hybrid DFT (HSE06) predicts that orthorhombic CoPt3Ni3 intermetallic (space group No. 44) has a density of states within about 0.2 eV of the Fermi level of 0.369 states/eV per atom, a spin polarisation near the Fermi level of -40.40 % and a largest spin moment on one atom of 2.286 μB.

vdW-DF-cx predicts that tetragonal Zn2Cu intermetallic (space group No. 129) (-2.4% equibiaxial strain in (001)) has a density of states within about 0.2 eV of the Fermi level of 0.222 states/eV per atom.

vdW-DF-cx gives tetragonal NbAg3 intermetallic (space group No. 129) a density of states within about 0.2 eV of the Fermi level of 0.455 states/eV per atom.

DFT-LDA predicts that Ta2Si3C4Ge (space group I-4m2) has a density of states within about 0.2 eV of the Fermi level of 0.542 states/eV per atom.

DFT (PBEsol) predicts that orthorhombic PtSi (space group Pnma) (-1% uniaxial strain along [001]) has a density of states within about 0.2 eV of the Fermi level of 0.228 states/eV per atom, an energy relative to the unstrained cell of 0.942 meV/atom and a uniaxial stress, positive in tension of -2.075 GPa.

MS-PBEl gives MoCo4Al5 (space group P4/mmm) a density of states within about 0.2 eV of the Fermi level of 0.586 states/eV per atom.

optPBE-vdW predicts that V4Mo (space group R-3m) has a density of states within about 0.2 eV of the Fermi level of 1.446 states/eV per atom.

DFT (r2SCAN) predicts that Zn2Al7 (space group P-31m) (remark: doubtful) has a density of states within about 0.2 eV of the Fermi level of 0.335 states/eV per atom.

PBEsol+D3(BJ) predicts that rhombohedral Bi (space group R-3m) (+1.5% uniaxial strain along [11-20]) (remark: doubtful: the k-mesh, or the interpolation on it, may be too coarse) has a density of states within about 0.2 eV of the Fermi level of 0.110 states/eV per atom.

r2SCAN-L predicts that cubic SrLaPdIn intermetallic (space group No. 216) has a density of states within about 0.2 eV of the Fermi level of 0.844 states/eV per atom and a mean Fermi velocity of 3.861 10⁵ m/s.

rMS-RPBEl predicts that trigonal Co3CuAl6 intermetallic (space group No. 156) has a density of states within about 0.2 eV of the Fermi level of 0.634 states/eV per atom.

vdW-DF3-opt2 gives the (001) surface of CrB-type SrGe (space group Cmcm) (18.6 Å film) a density of states within about 0.2 eV of the Fermi level of 0.257 states/eV per atom.

vdW-DF3-opt1 gives trigonal TaNb2S2Se4 (space group No. 156) (same cell size and shape as TaPt2S2Se4) a density of states within about 0.2 eV of the Fermi level of 0.805 states/eV per atom.

DFT (PBEsol) predicts that tetragonal BaCdBiBr (barium cadmium bismuth bromide) (space group No. 129) has a density of states within about 0.2 eV of the Fermi level of 0.138 states/eV per atom.

DFT-LDA predicts that tetragonal Pd2InAl intermetallic (space group No. 123) has a density of states within about 0.2 eV of the Fermi level of 0.322 states/eV per atom.

r2SCAN+SOC predicts that tetragonal Zn2CdAl2 intermetallic (space group No. 139) has a density of states within about 0.2 eV of the Fermi level of 0.338 states/eV per atom.

DFT (r2SCAN) predicts that the (110) surface of tetragonal Cu4Si (copper silicide) (space group No. 87) (4.0 Å slab) has a density of states within about 0.2 eV of the Fermi level of 0.476 states/eV per atom.

DFT-LDA predicts that monoclinic Ti2RhAl5 intermetallic (space group No. 12) has a density of states within about 0.2 eV of the Fermi level of 0.584 states/eV per atom.

DFT (PBEsol) predicts that trigonal TiMoTaC3 (titanium molybdenum tantalum carbide) (space group No. 156) (at a pressure of 12 GPa) has a density of states within about 0.2 eV of the Fermi level of 0.373 states/eV per atom.

HSEsol predicts that tetragonal Cu4AgAl5 intermetallic (space group No. 123) (under uniaxial strain of -1.2% in the [110] direction) has a density of states within about 0.2 eV of the Fermi level of 0.247 states/eV per atom, an energy relative to the unstrained cell of 0.924 meV/atom and a uniaxial stress, positive in tension of -1.591 GPa.

hybrid DFT (HSE06) predicts that V7Ni (space group I4/mmm) has a density of states within about 0.2 eV of the Fermi level of 0.549 states/eV per atom.

WC predicts that Ge5Si4C (space group Imm2) (+0.5% biaxial strain in the (001) plane) has a density of states within about 0.2 eV of the Fermi level of 0.095 states/eV per atom.

DFT (PBEsol) gives Ti3Mn2Pd (space group P4/mmm) a density of states within about 0.2 eV of the Fermi level of 0.468 states/eV per atom, a shear modulus (Hill average) of 62.15 GPa, a Young's modulus (Hill average) of 168.2 GPa, an elastic constant C11 of 339.7 GPa, an elastic constant C12 of 115.4 GPa and an elastic constant C13 of 122.9 GPa.

OFR2 predicts that hexagonal U2Nb intermetallic (space group No. 191) has a density of states within about 0.2 eV of the Fermi level of 1.473 states/eV per atom and a mean Fermi velocity of 2.334 10⁵ m/s.

hybrid DFT (HSE06) gives orthorhombic Sn2GePb5 (space group No. 35) a density of states within about 0.2 eV of the Fermi level of 0.162 states/eV per atom.

OFR2 predicts that hexagonal HfTi2B6 (hafnium titanium boride) (space group No. 191) has a density of states within about 0.2 eV of the Fermi level of 0.137 states/eV per atom.

MS-PBEl gives the (10-10) surface of hexagonal Mg3Y3CuGe2 (magnesium yttrium copper germanide) (space group No. 189) (18.6 Å slab) a density of states within about 0.2 eV of the Fermi level of 0.401 states/eV per atom.

DFT (PBEsol) gives GePb2C2Sn (space group I-4m2) a density of states within about 0.2 eV of the Fermi level of 0.425 states/eV per atom.

DFT (r2SCAN) gives tetragonal Hf3VCN3 (space group No. 107) (remark: not the ground state) a density of states within about 0.2 eV of the Fermi level of 0.184 states/eV per atom, a spin polarisation near the Fermi level of -7.05 % and a largest spin moment on one atom of 1.920 μB.

rSCAN predicts that tetragonal ZrTa2Al4 intermetallic (space group No. 139) has a density of states within about 0.2 eV of the Fermi level of 0.296 states/eV per atom.

WC predicts that IrSb (space group P63/mmc) (+3.6% uniaxial strain along [1-100]) has a density of states within about 0.2 eV of the Fermi level of 0.498 states/eV per atom and a mean Fermi velocity of 7.209 10⁵ m/s.

MS-B86bl predicts that tetragonal Ti3Ru2Ga intermetallic (space group No. 123) has a density of states within about 0.2 eV of the Fermi level of 0.619 states/eV per atom.